Simulation summary

Crystal & Space group & Theory & Result \\
\hline
Ti$_{3}$Sn$_{2}$S$_{5}$Se$_{5}$ & P3m1, no. 156 & r²SCAN+D3(BJ) & unit cell volume (15 atoms) 333.2 Å³ \\
HoCo3B2 (holmium cobalt boride) & P6/mmm & DFT-PBEsol & unit cell volume 62.50 Å³; number of formula units Z 1; volume per atom 10.42 Å³ \\
Au3Cu & I4/mmm & EAM (force field) & unit cell volume (Z = 2) 122.5 Å³ \\
Ba$_{2}$HfO$_{4}$ & I4/mmm, no. 139 & DFT (r2SCAN) & unit cell volume 233.9 Å³; number of formula units Z 2 \\